Calculated properties

r2SCAN meta-GGA predicts that the (101) surface of chalcopyrite ZnSiP2 (space group I-42d) (ending in half a plane of P over Zn, from the bulk band edges) has a surface electron affinity of 3.64 eV.
HSE06 hybrid DFT predicts that an orthorhombic TaNd₃O₇(001) slab (space group #20) (top layer O, then O and NdTa, from the bulk band edges) (remark: 4f levels left out) has a surface electron affinity of 1.51 eV.
SG4 predicts that a monoclinic ZnCaAs(001) slab (space group #12) (12.7 Å thick) has a surface electron affinity of 2.55 eV.
HSE06 hybrid DFT predicts that the (110) surface of AgTaO(SeO3)2 (space group Cmcm) (ending in O over half a plane of Ag, Se and 3 O, from the bulk band edges) has a surface electron affinity of 3.27 eV.
r2SCAN meta-GGA predicts that a trigonal MnNiSe₂(101̄0) slab (space group #164) (top layer Se, then NiMn, from the bulk band edges) has a surface electron affinity of 5.20 eV.
r2SCAN meta-GGA predicts that the (100) surface of TiGeO4 (space group C2/m) (4.7 Å film) has a surface electron affinity of 4.09 eV.
r2SCAN+rVV10 gives a two-dimensional (2D) nanosheet of hexagonal WTe₂ (space group #187) (1-layer slab) a surface electron affinity of 3.70 eV.
HSE06 hybrid DFT predicts that an orthorhombic Al₂Ba₃As₄(001) slab (space group #62) (top layer Ba, then As, from the bulk band edges) has a surface electron affinity of 1.39 eV.
TASK predicts that a tetragonal Hg₃STe₂(100) slab (space group #119) (6.7 Å thick) has a surface electron affinity of 4.14 eV.
HSE06 hybrid DFT predicts that a monoclinic Al₄CoB₂O₁₀(001) slab (space group #14) (top layer O, then O and Al, from the bulk band edges) has a surface electron affinity of 3.65 eV.
r2SCAN+rVV10 predicts that the (10-1) surface of BiAs3S6 (space group P21/m) (ending in As over S, from the bulk band edges) has a surface electron affinity of 4.24 eV.
HSE06 hybrid DFT gives an orthorhombic InYBa₂S₅(010) slab (space group #36) (top layer S, then InS, from the bulk band edges) a surface electron affinity of 3.97 eV.
HSE06 hybrid DFT predicts that a monoclinic ZnC₄N₂S₄O₈F₁₂(100) slab (space group #14) (top layer F, then F, from the bulk band edges) has a surface electron affinity of 1.69 eV.
HSE06 hybrid DFT predicts that the (100) surface of CuAu-ordered GaAlN2 (space group P-4m2) (ending in AlN over GaN, from the bulk band edges) has a surface electron affinity of 2.43 eV.
HSE06 hybrid DFT gives an orthorhombic Sn₂Pt₂VSc(001) slab (space group #31) (top layer Pt, then ScVSn₂, from the bulk band edges) a surface electron affinity of 3.92 eV.
HSE06 hybrid DFT predicts that a monoclinic ZrCu₂Sr₂Se₅(101̄) slab (space group #12) (top layer Cu, then Se, from the bulk band edges) has a surface electron affinity of 4.58 eV.
HSE06 hybrid DFT predicts that an orthorhombic Zn₄CdS₂Se₃(100) slab (space group #44) (5.9 Å thick) has a surface electron affinity of 3.46 eV.
HSE06 hybrid DFT gives a triclinic C₁₂H₂₄MgO₂(111) slab (space group #2) (top layer H (out of H₆C₃), then H, H₂C (out of H₈C₅), H₆C₄ (out of H₈C₅), H, H₅C₃ (out of H₆C₃) and HO, from the bulk band edges) a surface electron affinity of -0.40 eV.
r2SCAN meta-GGA predicts that an orthorhombic RuCuF₇(101) slab (space group #74) (top layer 2 F, then 2 F and 2 F, from the bulk band edges) has a surface electron affinity of 7.71 eV.
HSE12 gives a monoclinic Fr₅Br₂I₃(110) slab (space group #12) (5.1 Å thick) a surface electron affinity of 1.73 eV.
HSE06 hybrid DFT predicts that a stannite CdAg₂GeSe₄(001) slab (space group #121) (top layer half a layer of Ag, then 2 Se, from the bulk band edges) has a surface electron affinity of 4.53 eV.
HSE06 hybrid DFT predicts that an orthorhombic CaSiN₂(001) slab (space group #61) (top layer N, then CaSi, N, N, CaSi, N, N and CaSi, from the bulk band edges) has a surface electron affinity of 0.41 eV.
BEEF-vdW gives an orthorhombic RhAsTe(010) slab (space group #29) (12.3 Å thick) a surface electron affinity of 4.81 eV.
HSE06 hybrid DFT predicts that a monoclinic CaP₄(001) slab (space group #14) (top layer Ca, then P, from the bulk band edges) has a surface electron affinity of 3.07 eV.
HSE06 hybrid DFT predicts that a monoclinic Al₂Ag₂Te₃S(111̄) slab (space group #5) (top layer Ag, then Te, from the bulk band edges) has a surface electron affinity of 3.77 eV.
PBEsol+D3(BJ) gives a rhombohedral BiKSe₂(112̄0) slab (space group #160) (8.4 Å thick) a surface electron affinity of 2.68 eV.
HSE06 hybrid DFT predicts that a monoclinic TiO₅S(001) slab (space group #15) (top layer O, then 3 O, from the bulk band edges) has a surface electron affinity of 6.23 eV.
HSE06 hybrid DFT predicts that the (110) surface of Mg3BN3 (space group P4/mmm) (10.9 Å film) has a surface electron affinity of 2.74 eV.
r2SCAN+rVV10 predicts that a monoclinic CdHgSe₂(301̄) slab (space group #8) (top layer half a layer of CdHgSe2, then CdHgSe2, from the bulk band edges) has a surface electron affinity of 5.71 eV.
HSE06 hybrid DFT gives an orthorhombic Pt₂PdCaO₆(021) slab (space group #65) (top layer 2 O, then O, from the bulk band edges) a surface electron affinity of 4.12 eV.
r2SCAN meta-GGA predicts that a rhombohedral Th₃N₄(011̄5) slab (space group #166) (top layer N, then ThN, from the bulk band edges) has a surface electron affinity of 1.64 eV.
HSE06 hybrid DFT gives a tetragonal GaPt₂Ti₂Sb(001) slab (space group #122) (top layer 2 Pt, then Ti₂GaSb, from the bulk band edges) a surface electron affinity of 3.78 eV.